When Bi₂Ge₂O₇ (space group #14) is calculated with r²SCAN, the unit-cell volume is 645.9 Å³, the number of atoms in the cell is 44 and the volume per atom is 14.68 Å³.
When PbS₂Zn (space group #156) is calculated with PBEsol, the unit-cell volume (4 atoms) is 101.8 Å³ and the volume per atom is 25.45 Å³.
When BrF₂Na (space group #166) is calculated with PET-MAD-S 1.6 (machine-learned potential), the unit-cell volume (hexagonal axes) is 217.7 Å³ and the number of formula units Z is 3.
We ran r2SCAN+rVV10 on Cs₂F₂O₁₁Sr₃Ti₄ (space group #42) and found that its unit-cell volume (88 atoms) is 1229 Å³ and its volume per atom is 13.97 Å³.